Computed values

We ran r²SCAN on half-Heusler DyNiBi (at 300 K) and found that its median mean free path of heat-carrying phonons is 33 nm, its κ-weighted median phonon speed is 2.0 km s⁻¹ and its median relaxation time of heat-carrying phonons is 16 ps.
We ran r²SCAN+rVV10 on C$_{12}$H$_8$Cl$_2$O$_9$Pb$_2$S$_2$ [P-1] and found that its 2p orbital population per C atom (occupied states) is 2.7, its DOS-weighted average of E − E$_{VBM}$ over occupied C 2p states is -5.12 eV, its 2p orbital population per O atom (occupied states) is 4.8, its DOS-weighted average of E − E$_{VBM}$ over occupied O 2p states is -4.27 eV, its 3p orbital population per S atom (occupied states) is 1.4 and its DOS-weighted average of E − E$_{VBM}$ over occupied S 3p states is -7.55 eV.
We ran HSE on Ag1 Cr4 S8 Zn1 [F-43m] and found that its total magnetic moment per atom is 0.8 Bohr magnetons per atom.
We ran HISS+SOC on Mg2 Si2 Sr1 [I4/mmm] (on the lattice of BaMg2Si2) and found that its theoretical E$_g$ is 0.0 eV.